Computed values

ScTiB2O6 (P2/c, no. 13) was studied in DFT-HSE06 (remark: the magnetic order is undecided), where its magnetic moment equals 1.0 μB/formula unit.
Within r²SCAN+rVV10, TiRaS3 (Pm-3m, no. 221) is found to have a magnetic moment of 0.00 μB/formula unit.
Within PBEsol+SOC, Co5Y2P2 (P4/mmm, no. 123) (remark: another spin order may be lower) is found to have a magnetic moment of 0.53 μB/formula unit.
Within DFT-r2SCAN, magnesium hydride (Pbca, no. 61) is found to have a magnetic moment of 0.00 μB/formula unit.
Within DFT-r2SCAN, Al2Cu4Y (I4/mmm, no. 139) is found to have a magnetic moment of 0.00 μB/formula unit.
Ag2Cr3NbS8 (P1) was studied in DFT-r2SCAN, where its magnetic moment equals 0.00 μB/formula unit.
Within DFT-PBE, MoCrN2 (R-3m, no. 166) (remark: not the ground state) is found to have a magnetic moment of 2.71 μB/formula unit.
TiMg15 (P-6m2, no. 187) was studied in DFT-r2SCAN, where its magnetic moment equals 0.00 μB/formula unit.
Within DFT-r2SCAN, RhSr2Si3 (P6/mmm, no. 191) is found to have a magnetic moment of 0.00 μB/formula unit.
FeMgLi2O4 (C222_1, no. 20) was studied in r²SCAN+U (remark: the magnetic order is undecided), where its magnetic moment equals 4.0 μB/formula unit.
MoTa12O33 (C2, no. 5) was studied in DFT-HSE06, where its magnetic moment equals 0.00 μB/formula unit.
PtFe2 (Cmmm, no. 65) was studied in WC, where its magnetic moment equals 5.81 μB/formula unit.
Within r²SCAN-L, CrCoCuIn (P4/nmm) (remark: another spin order may be lower) is found to have a magnetic moment of 3.78 μB/formula unit.
FeCo5Ga4 (R-3m) was studied in DFT-r2SCAN, where its magnetic moment equals 0.00 μB/formula unit.
TiMg6O8 (Fm-3m, no. 225) was studied in DFT-HSE06, where its magnetic moment equals 0.00 μB/formula unit.
UAu2Si2 (I4/mmm) was studied in DFT-PBEsol, where its magnetic moment equals 0.00 μB/formula unit.
AlMo2Nb (P4_122, no. 91) was studied in DFT-r2SCAN, where its magnetic moment equals 0.00 μB/formula unit.
NpIn2SrF8 (Pmmm, no. 47) was studied in DFT-r2SCAN, where its magnetic moment equals 3.0 μB/formula unit.
lead(II) iodide (Pnma, no. 62) was studied in r²SCAN+rVV10, where its magnetic moment equals 0.00 μB/formula unit.
Na3HgRu4O12 (R3) was studied in DFT-HSE06, where its magnetic moment equals 1.0 μB/formula unit.
Within DFT-PBE, HfCoB (Pnma) is found to have a magnetic moment of 0.00 μB/formula unit.
isoferroplatinum (FePt3) was studied in DFT-PBEsol (remark: not the ground state), where its magnetic moment equals 4.36 μB/formula unit.
Within DFT-HSE06, barium tetragermanate (P321, no. 150) is found to have a magnetic moment of 0.00 μB/formula unit.
FeCo3Ni2 (P2/m) was studied in PBEsol+SOC (remark: another spin order may be lower), where its magnetic moment equals 8.62 μB/formula unit.
Nb2CrMn (P4/mmm) was studied in DFT-r2SCAN, where its magnetic moment equals 0.71 μB/formula unit.
NaBiNiO4 (Imma) was studied in r²SCAN+U, where its magnetic moment equals 0.00 μB/formula unit.
Within DFT-r2SCAN, Fe2Si (P-3m1) is found to have a magnetic moment of 0.00 μB/formula unit.
Nb2Ta4Ca3O12 (Pmm2, no. 25) was studied in DFT-r2SCAN, where its magnetic moment equals 0.00 μB/formula unit.
Within DFT-r2SCAN, RuIn3Na4O8 (R-3m, no. 166) is found to have a magnetic moment of 1.00 μB/formula unit.
Fe3CrO6 (R3, no. 146) was studied in revPBE (remark: other calculations of this phase find no net moment), where its magnetic moment equals 2.0 μB/formula unit.
3R-CuLaO2 was studied in DFT-HSE06, where its magnetic moment equals 0.00 μB/formula unit.
Within MS0, Nb2TiVS2O6 (Amm2) (remark: another spin order may be lower) is found to have a magnetic moment of 2.06 μB/formula unit.